At the LDA level, Cd₂Se₃Sn₂Te [P4/mmm] shows a cell volume of 198.9 Å³ and a number of formula units Z of 1.
At the vdW-DF-cx level, iridium ditelluride [Pnnm] shows a cell volume (Z = 2) of 144.5 Å³.
According to r²SCAN, As₃C₃Cr₂V₄ [C2/c] has a cell volume (48 atoms) of 564.0 Å³.
At the MACE-MPA-0 (machine-learned potential) level, AlAs₄Ga₃In₂P₂ [P1] shows a cell volume of 294.4 Å³, a number of atoms in the cell of 12 and a volume per atom of 24.53 Å³.
At the PBEsol level, Cr₃ScW₂ [Cm] shows a cell volume of 167.6 Å³ and a number of atoms in the cell of 12.
At the r²SCAN+rVV10 level, B₆ReVW [R3̄m] shows a cell volume (hexagonal axes, 54 atoms) of 466.6 Å³ and a volume per atom of 8.640 Å³.
According to PET-OMAD-S (machine-learned potential), NiSbS [P213] has a cell volume (Z = 4) of 201.2 Å³.
At the PBEsol level, Ag₃Cd [Pnnm] shows a cell volume of 138.5 Å³, a number of formula units Z of 2 and a volume per atom of 17.31 Å³.
At the r²SCAN+D3(BJ) level, AlInTe3 [R3m] shows a cell volume (hexagonal axes, Z = 3) of 473.4 Å³.
At the PET-OMAD-S (machine-learned potential) level, MgTe [F-43m] shows a cell volume of 266.8 Å³ and a number of formula units Z of 4.
At the PET-MAD-S 1.6 (machine-learned potential) level, GeHf₂P₄Zn [I4̄] shows a cell volume (Z = 2) of 365.4 Å³.
At the r²SCAN+rVV10 level, AgSbSrTe₃ [P2₁/m] shows a cell volume of 377.0 Å³, a number of formula units Z of 2 and a volume per atom of 31.42 Å³.
According to PET-OMAD-S (machine-learned potential), Al₂CaLaSi₂ [C2/m] has a cell volume (Z = 2) of 263.2 Å³.
According to r²SCAN+rVV10, β-cadmium diphosphide [P4₃2₁2] has a cell volume of 553.7 Å³ and a number of formula units Z of 8.
At the optB88-vdW level, rock-salt silver monofluoride [Fm3̄m] shows a cell volume of 123.1 Å³ and a number of formula units Z of 4.
According to MACE-MPA-0+D3(BJ) (machine-learned potential), mercury(I) bromide [I4/mmm] has a cell volume (8 atoms) of 252.6 Å³.